monoclinic Ga$_2$AlPAs$_2$ [Pm]; GGA-PBE; unit cell volume: 271.9 Å³; number of formula units Z: 2